BaMgSbAs (Imm2) was studied in r2SCAN+rVV10, where its energy of formation equals -1.1 eV per atom.
Within MACE-MPA-0 (machine-learned potential), Ga$_3$Sc$_2$AlP$_5$N (P31m) is found to have an energy of formation of -0.5 eV per atom.
PaIr$_2$P$_2$ (P$\bar{3}$m1) was studied in r²SCAN, where its volume equals 17 Å³ per atom.
Within PBEsol+DMFT at 600 K with U = 10 eV, paramagnetic, MnO$_2$ (Fd$\bar{3}$m) (u: 10.0, double counting: following, kelvin: 600) is found to have a paramagnet's gap by DMFT of 2.4 eV, a paramagnet's largest lasting local moment along one axis by DMFT of 3.0 μB and a largest instantaneous local moment along one axis by DMFT of 3.18 μB. In the lab, MnO2 (β) shows a band gap of 0.26 eV (thermal gap from intrinsic conduction, intrinsic conductivity vs temperature).
W$_3$MoSi$_8$ (Cmmm) was studied in PET-OMAD-S (machine-learned potential), where its shear modulus (Hill average) equals 166.2 GPa and its Young's modulus (Hill average) equals 395.4 GPa.
AgMnF3 (Pmn2_1, orthorhombic) was studied in r2SCAN+U, where its net moment equals 0.0 μB per atom.
Within r²SCAN, Cs2HgPtF6 (Fm-3m, cubic) is found to have an energy of formation of -2.1 eV per atom.
YAsOCl (P$\bar{3}$m1) was studied in HSE06, where its theoretical band gap equals 2.0 eV.